Calculated properties

MgZn3Se2Te2 [Amm2] / GGA-PBEsol / unit cell volume 418.1 Å³ / number of formula units Z 2
Sc2TaNbN4O2 [Pm, No. 6] / MACE-MPA-0 (machine-learned potential) / unit cell volume 122.6 Å³ / number of formula units Z 1
Pt2AgCd7 [R-3m, No. 166] / r²SCAN / unit cell volume (hexagonal axes, 30 atoms) 721.5 Å³
Cu4TiSiSe2Te4 [Cm, No. 8] / MACE-MPA-0 (machine-learned potential) / unit cell volume (24 atoms) 590.0 Å³ / volume per atom 24.58 Å³
dichromium boride [Fddd, No. 70] / r²SCAN / unit cell volume 452.6 Å³ / number of formula units Z 16
M'-gadolinium tantalate / r2SCAN+rVV10 / unit cell volume 149.9 Å³ / number of atoms in the cell 12 / volume per atom 12.49 Å³
Sc5TiIn2N2 [I4/mmm, No. 139] / r²SCAN / unit cell volume (20 atoms) 344.4 Å³ / volume per atom 17.22 Å³
GeBiSbTe4 [C2/m] / GGA-PBE / unit cell volume (Z = 4) 878.2 Å³ / volume per atom 31.37 Å³
Ba2ScO3F [P4/nmm, No. 129] / SevenNet-l3i5+D3(BJ) (machine-learned potential) / unit cell volume (14 atoms) 237.9 Å³ / volume per atom 17.00 Å³
Pb3ZnSTe3 [Amm2, No. 38] / PET-OMat-S (machine-learned potential) / unit cell volume (Z = 2) 532.2 Å³
RbCrS2 [R3m, No. 160] / PET-OMat-S (machine-learned potential) / unit cell volume (hexagonal axes) 263.1 Å³ / number of atoms in the cell 12
MgMnSc4Se8 [F-43m] / r²SCAN / unit cell volume 1384 Å³ / number of atoms in the cell 56
Ta4W3Ge [I4/mcm, No. 140] / r²SCAN / unit cell volume (32 atoms) 541.8 Å³
Ga3Al4As6Sb [Imm2, No. 44] / HSE / unit cell volume 664.2 Å³ / number of atoms in the cell 28 / volume per atom 23.72 Å³
AgSbHf2O6 [R3] / PBE+U / unit cell volume (hexagonal axes, Z = 3) 479.3 Å³
Ti2Au2In3Ga [Fmmm, No. 69] / PET-MAD-S 1.6 (machine-learned potential) / unit cell volume 588.7 Å³ / number of formula units Z 4
B6AsP5 [P3m1, No. 156] / r²SCAN / unit cell volume 144.0 Å³ / number of formula units Z 1 / volume per atom 12.00 Å³
CsSrPS4 [Pnma, No. 62] / r2SCAN+rVV10 / unit cell volume (28 atoms) 778.1 Å³
Cs2AgYCl6 [Fm-3m, No. 225] / r2SCAN+rVV10 / unit cell volume (40 atoms) 1199 Å³ / volume per atom 29.98 Å³
K2Hg3Pb2S8 [C2, No. 5] / PET-OMat-S (machine-learned potential) / unit cell volume (30 atoms) 930.3 Å³
ZnGa4S7 [C2, No. 5] / r²SCAN / unit cell volume (Z = 2) 510.5 Å³
BaIrH7 [Imm2, No. 44] / r²SCAN / unit cell volume (18 atoms) 215.3 Å³
RhAsTe [P213, No. 198] / r2SCAN+D3(BJ)+SOC / unit cell volume 235.1 Å³ / number of formula units Z 4
RuRh5 [P2/m] / vdW-DF2 / unit cell volume (Z = 1) 91.43 Å³ / volume per atom 15.24 Å³